DFT results

crystal; space group; method; result
Ca₂NSbSr; P4/mmm, No. 123; mBEEF; "volume of the conventional unit cell 125.3 Å³; number of atoms in the cell 5"
CaO₂; C2/c, No. 15; DFT-PBEsol; "unit-cell volume 149.3 Å³; number of formula units Z 4"
ordered Ge₀.₅Sn₂.₅C; Pmm2, No. 25; PET-MAD-S 1.6 (machine-learned potential); unit-cell volume (8 atoms) 190.7 Å³
B₂N₃Sb; Fmm2, No. 42; DFT (LDA); "cell volume V 262.4 Å³; number of formula units Z 4"
BeSiSbP; Cc; DFT (r2SCAN); "unit-cell volume 323.8 Å³; number of atoms in the cell 16"
cubic antiperovskite Ca₃GeO; Pm-3m, No. 221; hybrid DFT (HSE06); cell volume V (5 atoms) 104.9 Å³
Cl₆In₂LiV; R-3m, No. 166; r²SCAN+U; "cell volume (hexagonal axes) 719.1 Å³; number of formula units Z 3"
rock-salt SnAs; Fm-3m; DFT-PBEsol; "conventional cell volume (8 atoms) 186.7 Å³; volume per atom 23.34 Å³"